Computed values

Formula, Space group, Theory, Sr 4d projected DOS at the Fermi level (states/eV per Sr atom), Y 4d projected DOS at the Fermi level (states/eV per Y atom), S 3p projected DOS at the Fermi level (states/eV per S atom)
Sr₂YS₃, "P-3m1, trigonal", r²SCAN, 0.20, 0.81, 0.036